formula  method  remark  constant-volume specific heat (harmonic approximation, 100 K) [J g⁻¹ K⁻¹]  constant-volume specific heat (harmonic approximation, 150 K) [J g⁻¹ K⁻¹]  constant-volume specific heat (harmonic approximation, 200 K) [J g⁻¹ K⁻¹]  constant-volume specific heat (harmonic approximation, 250 K) [J g⁻¹ K⁻¹]  constant-volume specific heat (harmonic approximation, 300 K) [J g⁻¹ K⁻¹]  constant-volume specific heat (harmonic approximation, 400 K) [J g⁻¹ K⁻¹]
amorphous Ge25Sb15Se60  r2SCAN+rVV10  a learned potential made the glass  0.211  0.250  0.268  0.278  0.283  0.289